Formula  Symmetry  Case  Functional  Result  experimental value
monoclinic Ta2Cd4O9  P21/c  -  r2SCAN  ΔHf -2.15 eV/atom  -
orthorhombic CuMgP  Pnma  holes  HSE06 with spin–orbit coupling  maximum S²σ/τ at 300 K 8.5 ×10¹⁰ W/(m K² s); maximum S²σ/τ at 600 K 25 ×10¹⁰ W/(m K² s); maximum S²σ/τ at 900 K 44 ×10¹⁰ W/(m K² s)  -
cubic Al20V2La  Fd-3m  -  r2SCAN  La 5d PDOS at EF (states/eV/La atom) 0.44; La 4f PDOS at EF (states/eV/La atom) 0.22; V 3d PDOS at EF (states/eV/V atom) 0.73; Al 3p PDOS at EF (states/eV/Al atom) 0.19  -
SrZnSi  P63/mmc  -  PBEsol  theoretical density 4.338 g cm⁻³; mean NN distance 2.734 angstrom; length of lattice vector a 4.237 angstrom; cell parameter along the c axis 8.917 angstrom; avg. NN distance at the Sr site (12 neighbors) 3.310 angstrom  density 4.13 g/cm³ (Ni2In type, direct density measurement), a = 4.3, c = 9.02 Å (Ni2In type, X-ray diffraction)
trigonal Ce2NaBr6  P-31m  -  r²SCAN+U  electron DOS effective mass 9.2 m_e; Nc at 300 K 7e+20 cm^-3; energy difference from the first conduction band to the next with the same spin 0.18 eV; energy of the opposite-spin conduction band minimum above the CBM 0.47 eV; hole density-of-states effective mass 16 m_e; NV (300 K) 1.6e+21 cm^-3  -
cubic CaBa2SeO6  Fm-3m  600 K  r2SCAN  frequency ω at which the normalized cumulative κL of 100 nm grains reaches 50% 83 1/cm; frequency ω at which the normalized cumulative κL of 100 nm grains reaches 90% 290 1/cm  -
rhombohedral Zn7RuO16  R-3  -  r2SCAN  theoretical density 5.85 g cm⁻³; decomposition energy ΔEd (compound minus competing phases) 296 meV/atom; cohesive energy (E_coh) 3.41 eV/atom  -
trigonal Al2Fe7  P-3m1  +1.2% (0001) biaxial strain  r2SCAN  computed Eg 0.00 eV  -